DFT results

formula & symmetry & case & functional & remark & result \\
\hline
tetragonal Zn2PtNi & P4/mmm, no. 123 & - & r2SCAN & - & volumetric mass density 12.40 g/cm3; E_coh 3.74 eV/atom; DOS at the Fermi level 0.27 per eV per atom \\
rhombohedral Zn3Hg2S5 & R3m, no. 160 & - & LDA & doubtful: it includes the strain energy of another functional's geometry & enthalpy of formation -0.64 eV/atom \\
Cd2PCl & - & (11-20) film, about 9 Å thick (on the ordered crystal's own axes), with Sb for the outermost P & PBEsol & - & IP 5.05 eV \\
rhombohedral Pd2AgTe3Se3 & R3, no. 146 & - & LDA & - & magnetization M 0.00 Bohr magnetons per atom \\
monoclinic CaLi2Si3 & P2/c, no. 13 & - & r2SCAN, from the optical spectrum & - & Drude plasma energy ħω_p 2.35 eV \\
tetragonal BiMnNa & P4/nmm, no. 129 & - & r2SCAN+rVV10 & - & enthalpy of formation -0.34 eV/atom \\
hexagonal TaSnS2 & P63/mmc, no. 194 & - & r2SCAN+rVV10 & - & width of the photon-energy range with indefinite permittivity 0.67 eV; chroma in the L*a*b* color space 11; perceptual lightness L* 70; CIELAB a* 7; CIELAB b* 8; smallest eigenvalue of the plasma frequency tensor 2.35 eV \\
trigonal ZnMg2S3 & P-3m1, no. 164 & - & PBE & - & static relative permittivity 30.8 \\